First-principles data

According to DFT (PBEsol), palladium substituting for aluminum (next to 6 Al and 6 Co) in Co2Al5 (space group P63/mmc) (site fraction 1/20) has a density of states within about 0.4 eV of the Fermi level of 0.386 states/eV per atom. At the r2SCAN shifted to the HSE06 gap level, BaZnF4 (space group Cmc21) shows a refractive index at long wavelengths of 1.52, an electronic permittivity of 2.31, a refractive index at 589 nm of 1.53, a birefringence at long wavelengths of 0.017, a birefringence at 589 nm of 0.017 and a Abbe number of 93. In experiments on it, the refractive index is 1.5214 (at 589 nm, greatest principal value). At the r2SCAN meta-GGA level, La5Pb3I (space group P63/mcm) shows a formation energy of -0.96 eV/atom. According to r2SCAN meta-GGA, Ta2NiRh2 (space group Cmc21) has an electrons per atom (filled shells, Ta 5d) of 3.8, a band centre from the Fermi level (filled shells, Ta 5d) of -3.33 eV, an electrons per atom (filled shells, Ni 3d) of 8.8, a band centre from the Fermi level (filled shells, Ni 3d) of -2.09 eV, an electrons per atom (filled shells, Rh 4d) of 8.2 and a band centre from the Fermi level (filled shells, Rh 4d) of -3.57 eV. According to r2SCAN+rVV10, CsEuSiS4 (space group P212121) (calculated at 600 K) has a frequency below which heat is carried (50%) of 30 cm-1 and a frequency below which heat is carried (90%) of 58 cm-1. At the r2SCAN meta-GGA level, LiRhSn4 (space group I4/mcm) shows a mean Bader basin volume (Li) of 3.5 Å³, a mean Bader basin volume (Rh) of 21.1 Å³ and a mean Bader basin volume (Sn) of 25.2 Å³. At the r2SCAN meta-GGA level, TiTa2AgZnSn2Ge (space group P4) shows a volume of 18.6 Å³/atom. According to r2SCAN meta-GGA, a (11-20) slab of SnGeSiO6 (space group P312) (4.8 Å slab) has a surface energy of 1.55 J/m2. According to HSE06 hybrid DFT, NiSnS (space group P213) has a calculated least direct gap of 0.32 eV, a calculated band gap with spin-orbit coupling of 0.10 eV and a calculated least direct gap with spin-orbit coupling of 0.30 eV. At the HISS level, RbSrRhF6 (space group P312) shows a bulk modulus of 53 GPa. At the HSEsol level, ordered MgSn0.875Si0.125As2 (space group I-4) shows a volume of 26.5 Å³/atom. According to r2SCAN meta-GGA, BaMgInGa2 (space group I-4m2) has a quadrupole coupling size (Mg) of 5.71 MHz, a highest NQR line (Mg) of 1.71 MHz, a field gradient Vzz (In) of -4.67 ×10²¹ V/m², a field gradient's asymmetry (In) of 0.00, a quadrupole coupling size (In) of 87.3 MHz and a highest NQR line (In) of 14.5 MHz. At the r2SCAN meta-GGA level, C on O's site next to Ca on Zr's site in monoclinic ZrO2 (space group P21/c) (remark: the host may rearrange around C_O–Ca_Zr(+2); the host may rearrange around C_O(+4)) shows a binding energy (positive if they attract) (C_O(+4) + Ca_Zr(-2) → C_O–Ca_Zr(+2)) of 2.40 eV. At the r2SCAN meta-GGA level, Zr3NiIr2ZnIn2 (space group Amm2) shows a shear modulus of 58.5 GPa, a Young's modulus of 156 GPa, a Poisson ratio of 0.33, a density of 10.5 g/cm³, a hydrostatic bulk modulus of 149 GPa and a universal anisotropy index of 1.5. According to r2SCAN + spin-orbit coupling, HPC-Bi2O3 has a undoped Seebeck coefficient (900 K) of -593 μV/K. According to r2SCAN meta-GGA, the neutral sulfur vacancy in Nb14S5 (space group Pnma) (Wyckoff 4c, x = 0.29, y = 0.25, z = 0.08, sulfur-rich) has a unrelaxed formation energy of 3.47 eV and a change of net moment of 0.0 μB.